Simulation summary

Hf<sub>2</sub>TaN<sub>3</sub> (P6<sub>3</sub>/mmc, No. 194)
functional: DFT (r2SCAN)
theoretical bandgap energy: 0.00 eV